Q: What does r²SCAN+rVV10 give for Au3 Mn1 Sb4 Sr2 in P4̄m2, tetragonal?
A: The density is 8.56 g/cm³.

Q: What does DFT (LDA) give for Co1 Mg1 in P4/mmm, tetragonal?
A: The lowest optical phonon at the zone centre (negative if imaginary) is 238.7 cm⁻¹.

Q: What does r²SCAN+U give for Cr1 O12 P4 in P2₁, monoclinic?
A: The effective density of valence states at 300 K is 5.6e+20 per cm³, the distance to the next valence band of its spin is 0.00 eV and the distance to the valence top of the other spin is 0.23 eV.

Q: What does DFT (r2SCAN) give for Cu1 Hf1 In1 S3 in P2₁/m, monoclinic?
A: The hole mass (along b) is 0.77 m_e, the hole mass (along [101]) is 2.1 m_e and the hole mass (at 4° from [10−1]) is 17 m_e.